[r2SCAN+rVV10] Cs2Hg2SnCl4 (I4/mmm): formation energy per atom = -1.43 eV per atom
[PBEsol] CsAlAsH (P3m1): average volume per atom = 24.1 Å^3/atom
[r2SCAN] Ba2Ag3GaAl4 (P-4m2): unscreened Drude plasma frequency ħω_p = 4.28 eV, lowest bare plasma energy over all polarisations = 2.89 eV, lowest bulk plasmon energy = 11.10 eV, plasmonic quality factor −ε1/ε2 at 633 nm = 0.77, solar absorptance αs (opaque) = 36 %, visible light transmittance of a 10 nm film = 34 %
[r2SCAN] SrCu2GeP (I4mm): DOS at the Fermi level = 0.23 per eV per atom
[r2SCAN+U] Rb2NaWF6 (Fm-3m): average electron effective mass = 0.51 m_e
[r2SCAN+rVV10 with HSE06 band edges] Gd2O3(110)/RbIO3(11-20) heterostructure (remark: 4f levels left out): valence band step from RbIO3 to Gd2O3 = -0.17 eV, conduction band step from RbIO3 to Gd2O3 = 1.63 eV
[r2SCAN+rVV10] FrBaNbS4 (P2_1/m): formation energy per atom = -1.69 eV per atom
[RPA+ on HSE06's orbitals] GaAs (gallium arsenide), migration of the Ag interstitial, zinc-blende, 1+ charge state: three-dimensional diffusion barrier = 0.30 eV
[HSE06] α-alumina (R-3c), substitutional Mg impurity at the Al site paired with a substitutional N impurity at the O site (remark: Mg_Al–N_O(-2) is lower with its parts further apart; shallow levels aren't counted): q_min (most negative stable charge) = -2 e
[HISS] TaPd2 (Immm): electronic density of states near the Fermi level (within about 0.2 eV) = 0.431 states/eV per atom, mean carrier speed at the Fermi energy = 5.832 10⁵ m/s
[r2SCAN] B2 WMo (Pm-3m): average volume per atom = 15.8 Å^3/atom
[r2SCAN+rVV10] Y5CoTe2 (Pnma): total magnetic moment per atom = 0.00 Bohr magnetons per atom
[r2SCAN+U+rVV10] InCrCl6 (C2): root-mean-square displacement of In along one axis at 0 K = 0.042 Å, root-mean-square displacement of Cr along one axis at 0 K = 0.046 Å, root-mean-square displacement of Cl along one axis at 0 K = 0.058 Å
[r2SCAN] NiPd2Pt (P4mm): theoretical energy gap including spin-orbit interaction = 0.00 eV
[HSE06 + SOC] GaGeS (R-3m), conduction electrons: Seebeck coefficient at 600 K and a carrier concentration of 1e+18 cm⁻³ = -364 μV K⁻¹, Seebeck coefficient at 600 K and a carrier concentration of 1e+19 cm⁻³ = -181 μV K⁻¹, Seebeck coefficient at 600 K and a carrier concentration of 1e+20 cm⁻³ = -71 μV K⁻¹
[r2SCAN with HSE06 band edges] Li8Ta2O9 (P-1), Ta on Li's site, site 2i at 0.29 0.63 0.05 (remark: further charges may be stable): transition level ε(0/1-) measured from the VBM = 5.28 eV, transition level ε(1-/2-) measured from the VBM = 5.36 eV
[r2SCAN] ZnTeO3 (Pnma): Te–O nearest-neighbor distance = 1.89 Å, Zn–O nearest-neighbor distance = 2.04 Å
[r2SCAN] AgxCu1−xGaO2 (x = 0.367) (R-3m), random substitutional alloy: average volume per atom = 11.3 Å^3/atom
[r2SCAN] Ti2InN MAX phase: smallest principal value of the phonon-limited resistivity tensor at 300 K = 32.76 μΩ-cm
[r2SCAN] Sc8CN3S3 (R-3m): modulus of rigidity = 94.4 GPa, E-modulus = 229 GPa, Poisson's ratio = 0.21, density ρ = 3.75 g/cm3, B = 132 GPa, universal anisotropy index A^U = 0.05
[PBEsol+DMFT] MnAl (manganese aluminum) (Pm-3m), substitutional Si impurity at the Al site, 1 of 16 replaced: maximum PM-phase persistent d-shell moment = 2.395 μ_B, largest equal-time local magnetic moment of any d shell = 2.853 μ_B
[r2SCAN+rVV10] CuAuF5 (C2/c): Cu a-axis RMS displacement at 298 K = 0.144 Å, b-axis RMS displacement of Cu at 298 K = 0.123 Å, square root of the c-axis mean-square displacement (MSD) of Cu at 298 K = 0.096 Å, Au a-axis RMS displacement at 298 K = 0.134 Å, b-axis RMS displacement of Au at 298 K = 0.121 Å, square root of the c-axis mean-square displacement (MSD) of Au at 298 K = 0.099 Å
[r2SCAN] NiPtSi (P4/nmm) (remark: metallic, and in good metals electrons carry most of the heat): electronic thermal conductivity κe at 300 K estimated using the Wiedemann-Franz law = 73 W/(m K), Pugh ratio (K/G) = 2.96, longitudinal speed of sound = 5.21 km s⁻¹, vt = 2.52 km s⁻¹, vm = 2.83 km s⁻¹, Debye temp. = 361 K, minimum lattice contribution to the thermal conductivity = 1.1 W/(m K)
[r2SCAN] Nb2V3Cr (R-3m): Bader volume averaged over Nb sites = 16.6 Å^3, Bader volume averaged over V sites = 13.3 Å^3, Bader volume averaged over Cr sites = 15.7 Å^3
[r2SCAN+rVV10] Ga4BiSb2Te (I-42m): imaginary part of the dielectric constant due to interband transitions at 3 eV = 13, imaginary part of the dielectric constant due to interband transitions at 5 eV = 10
[HSE06 + SOC] Zr3Ni4Ge4 (Immm): thermopower S (undoped, a direction, 300 K) = 13 μV K⁻¹, thermopower S (undoped, a direction, 600 K) = 23 μV K⁻¹, thermopower S (undoped, a direction, 900 K) = 27 μV K⁻¹, intrinsic Sbb(300 K) = 27 μV K⁻¹, intrinsic Sbb(600 K) = 40 μV K⁻¹, intrinsic Sbb(900 K) = 36 μV K⁻¹
[LDA] L12 Pt3Ag (Pm-3m), (001) biaxial strain, ε = +0.8%: lowest zone-center optical phonon frequency (negative if imaginary) = 120.6 cm^-1
[r2SCAN] CaYAgSe2S (Cmcm): absolute value of the nuclear quadrupole coupling constant of sulfur = 6.29 MHz, frequency of the uppermost S NQR line = 3.26 MHz
[rigid-ion Morse (force field)] Ca2Sc2O5 (P4/mmm) (remark: without LO-TO splitting): top zone-centre optical mode = 885 cm^-1
[r2SCAN+rVV10] La5PdSe8 (I-4): formation energy relative to the convex hull = 88 meV per atom, cohesive energy = 5.42 eV per atom, density ρ = 6.53 g/cm3
[r2SCAN] Pd3PtSb (C2/m): DOS at the Fermi level (SOC included) = 0.48 per eV per atom
[HISS] Y2Sc4AsS5 (P1): theoretical electronic band gap = 0.00 eV